Simulation summary

When CsYBe2Cl8 in #148 is calculated with r²SCAN+rVV10, the average Bader volume per Cs atom is 36.0 Å³, the average Bader volume per Y atom is 14.1 Å³, the average Bader volume per Be atom is 1.8 Å³ and the average Bader volume per Cl atom is 31.0 Å³.

We ran r²SCAN+rVV10 on InIBr in #5 and found that its average Bader volume per In atom is 25.4 Å³, its average Bader volume per I atom is 49.9 Å³ and its average Bader volume per Br atom is 39.7 Å³.

When MgW4O12 in P1 is calculated with r²SCAN+U, the average Bader volume per Mg atom is 5.3 Å³, the average Bader volume per W atom is 9.2 Å³ and the average Bader volume per O atom is 13.9 Å³.

We ran r2SCAN meta-GGA on Hf3Mn2In in #123 and found that its average Bader volume per Hf atom is 15.4 Å³, its average Bader volume per Mn atom is 17.7 Å³ and its average Bader volume per In atom is 24.3 Å³.

We ran r2SCAN meta-GGA on LaZn2 in #189 and found that its average Bader volume per La atom is 24.1 Å³ and its average Bader volume per Zn atom is 21.0 Å³.

We ran r²SCAN+rVV10 on C13H12N4O in #2 and found that its average Bader volume per C atom is 9.7 Å³, its average Bader volume per H atom is 6.3 Å³, its average Bader volume per O atom is 17.9 Å³ and its average Bader volume per N atom is 14.3 Å³.

When MnRhZn in #8 is calculated with r2SCAN meta-GGA, the average Bader volume per Mn atom is 11.3 Å³, the average Bader volume per Rh atom is 17.6 Å³ and the average Bader volume per Zn atom is 12.4 Å³.

We ran r2SCAN meta-GGA on Sc5Si2Te in #140 and found that its average Bader volume per Sc atom is 13.8 Å³, its average Bader volume per Si atom is 28.4 Å³ and its average Bader volume per Te atom is 37.9 Å³.

We ran r2SCAN meta-GGA on La2Au3GaGe4 in P-4m2 and found that its average Bader volume per La atom is 22.7 Å³, its average Bader volume per Au atom is 24.2 Å³, its average Bader volume per Ga atom is 18.3 Å³ and its average Bader volume per Ge atom is 18.6 Å³.

We ran r2SCAN meta-GGA on Sr2GaNbO6 in #225 and found that its average Bader volume per Sr atom is 15.8 Å³, its average Bader volume per Ga atom is 6.7 Å³, its average Bader volume per Nb atom is 8.6 Å³ and its average Bader volume per O atom is 12.7 Å³.

We ran r2SCAN meta-GGA on Yb5Re2O12 in C2/m and found that its average Bader volume per Yb atom is 12.7 Å³, its average Bader volume per Re atom is 9.8 Å³ and its average Bader volume per O atom is 13.3 Å³.

We ran r2SCAN meta-GGA on stannite CuZn2InS4 and found that its average Bader volume per Cu atom is 14.1 Å³, its average Bader volume per Zn atom is 13.3 Å³, its average Bader volume per In atom is 18.4 Å³ and its average Bader volume per S atom is 26.0 Å³.